First-principles data

Task: estimate the Boltzmann equation in PET-MAD, on a structure that the potential relaxed and DFT didn't, with Mg's mass set to 54.9 result for ZnMgSeS (space group No. 156) (temperature: 300, mass of: Mg, mass: 54.9).
Answer: κ$_{C}$/(κ$_{P}$ + κ$_{C}$) at T = 300 K (MLIP-based phonon BTE, mass substitution on one element) 0.79 %, MLP-BTE ratio of four-phonon to total scattering for heat-conducting modes at T = 300 K, with the mass of one atomic species altered 10.7 %, mean free path above which phonons carry half of the heat at 300 K (Boltzmann transport equation, machine-learned potential, altered mass for one element) 137.1 nm, a-axis lattice thermal conductivity at 300 K (BTE, machine-learned potential, atomic mass of one element modified) 17.60 W/mK, κ$_{L}$ along b at 300 K (BTE, MLIP, one element's mass modified) 17.60 W/mK and κ$_{lat}$,c (300 K, BTE, ML potential, mass substitution on one element) 10.45 W/mK